Calculated properties

1. M-Ta3LiO8: Boltzmann equation in r2SCAN share of the lattice thermal conductivity that is tunnelling between modes at 300 K by the Boltzmann equation in r2SCAN 15.20 %, ratio of the lattice thermal conductivity in r2SCAN at 300 K in the best direction to that in the worst 1.41, lattice thermal conductivity in r2SCAN at 300 K in the worst direction 2.91 W/(m K), mean width of the phonons, as a share of their frequency, in r2SCAN at 300 K 3.4 %, mean lattice thermal conductivity at 300 K by the Boltzmann equation in r2SCAN 3.31 W/(m K)
2. hexagonal Pb3Y5 [P6_3/mcm]: r2SCAN0 net magnetic moment 0.00 μB/atom